Computed values

At the r2SCAN+U shifted to the HSE06 gap level, cubic NiHgRb₂F₆ [Fm3̄m, cubic] shows an optical absorption edge at 10 μm⁻¹ (direct transitions only) of 5.24 eV, a linear absorption coefficient (direct transitions, 589 nm) of 0.00 per μm and a theoretical maximum power conversion efficiency of a 0.5 μm thick solar cell from direct absorption of 0.0 %.